DFT results

Within r²SCAN+rVV10, EuMg5Sb4 [P-3m1] is found to have a spin polarization P of the electric current of 96 %.